First-principles data

Calculations on tetragonal NbS (space group I4₁md) with PBEsol+DMFT yield an electronic heat capacity coefficient γ of 2.800 mJ/(mol K²).

With r²SCAN, we obtain for rhombohedral Ba₂MnNbS₆ (space group R3̄m) an energy above hull of 48 meV/atom, a cohesive energy of 4.73 eV/atom, a states at Fermi level of 0.20 per eV per atom, an unenhanced Sommerfeld coefficient of 4.8 mJ/(mol K²) and a density of 4.41 g/cm³.

With PBEsol+DMFT, we obtain for tetragonal MoFe₂AuN (space group P4/mmm) an electronic heat capacity coefficient γ of 64.05 mJ/(mol K²).

With a learned potential, harmonic, on a structure that the potential relaxed and DFT didn't, we obtain for monoclinic Ni₁₆Ge₁₅Te (space group Pm) a ratio of the lowest phonon gap's upper edge to its lower (1 if there is no gap) by a learned potential of 1, a zero-point energy by a learned potential of 33.9 meV per atom and a vibrational entropy at 298 K by a learned potential of 986 J/(mol K).

Calculations on Y3Cu2 (space group P4/mbm) with r²SCAN yield an energy above hull of 43 meV/atom, a cohesive energy of 4.18 eV/atom, a states at Fermi level of 0.96 per eV per atom, an unenhanced Sommerfeld coefficient of 11.25 mJ/(mol K²) and a density of 5.55 g/cm³.

Calculations on GeSi2As4 (space group I-42m) with r²SCAN yield a vibrational entropy (50 K) of 21.7 J/(mol K), a vibrational entropy (100 K) of 67.9 J/(mol K), a vibrational entropy (200 K) of 149.8 J/(mol K), a vibrational entropy (298 K) of 209.3 J/(mol K), a vibrational entropy (600 K) of 324.8 J/(mol K) and a vibrational entropy (1000 K) of 412.3 J/(mol K).

Calculations on Ru2RhNi2Ga5 (space group R-3m) (+1% uniaxial strain along [0001], other dimensions held) with PBEsol+DMFT yield an electronic heat capacity coefficient γ of 10.25 mJ/(mol K²).

With r2SCAN+U, we obtain for double perovskite Ca₂NiWO₆ a vibrational entropy (50 K) of 10 J/(mol K), a vibrational entropy (100 K) of 44 J/(mol K), a vibrational entropy (200 K) of 125 J/(mol K), a vibrational entropy (298 K) of 195 J/(mol K), a vibrational entropy (600 K) of 346 J/(mol K) and a vibrational entropy (1000 K) of 467 J/(mol K).

Calculations on monoclinic W₂RhPt₂ (space group C2/m) with r²SCAN yield an energy above hull of 100 meV/atom, a cohesive energy of 6.74 eV/atom, a states at Fermi level of 0.70 per eV per atom, an unenhanced Sommerfeld coefficient of 8.25 mJ/(mol K²), a density of 19.03 g/cm³ and a formation energy with spin-orbit coupling of -0.171 eV/atom.

Calculations on monoclinic LaNbSe₄ (space group P2/c) with PET-MAD, harmonic, on a structure that the potential relaxed and DFT didn't yield a ratio of the lowest phonon gap's upper edge to its lower (1 if there is no gap) by a learned potential of 1.1, a zero-point energy by a learned potential of 26.3 meV per atom and a vibrational entropy at 298 K by a learned potential of 231.0 J/(mol K).

With r²SCAN, we obtain for Pt2SnSb (space group Pmma) an energy above hull of 11 meV/atom, a cohesive energy of 4.81 eV/atom, a states at Fermi level of 0.43 per eV per atom, an unenhanced Sommerfeld coefficient of 4.04 mJ/(mol K²), a density of 12.74 g/cm³ and a formation energy with spin-orbit coupling of -0.479 eV/atom.

With r2SCAN+rVV10, we obtain for amorphous Al45Si25Ge19La11 oxide (remark: a learned potential made the glass) a vibrational entropy at 300 K of 1.91 k_B per atom and a zero-point energy of 88.3 meV/atom.

With r²SCAN, we obtain for orthorhombic Cs₄Mg₃H₁₀ (space group Cmce) a vibrational entropy (50 K) of 68 J/(mol K), a vibrational entropy (100 K) of 146 J/(mol K), a vibrational entropy (200 K) of 258 J/(mol K), a vibrational entropy (298 K) of 348 J/(mol K), a vibrational entropy (600 K) of 563 J/(mol K) and a vibrational entropy (1000 K) of 755 J/(mol K).

Calculations on La5AgZn4 (space group P4/mmm) with r²SCAN yield an energy above hull of 0.0 meV/atom, a cohesive energy of 3.16 eV/atom, a states at Fermi level of 0.92 per eV per atom, an unenhanced Sommerfeld coefficient of 21.7 mJ/(mol K²) and a density of 6.62 g/cm³.

Calculations on hexagonal K₆InS₄ (space group P6₃mc) with r2SCAN+rVV10 yield an energy above hull of 45 meV/atom, a cohesive energy of 3.05 eV/atom, a states at Fermi level of 0.12 per eV per atom, an unenhanced Sommerfeld coefficient of 3.2 mJ/(mol K²) and a density of 2.34 g/cm³.

Calculations on monoclinic Nb₂V₃W₂ (space group C2/m) with r²SCAN yield an energy above hull of 87 meV/atom, a cohesive energy of 6.12 eV/atom, a states at Fermi level of 1.10 per eV per atom, an unenhanced Sommerfeld coefficient of 18.06 mJ/(mol K²), a density of 10.9 g/cm³ and a formation energy with spin-orbit coupling of 0.006 eV/atom.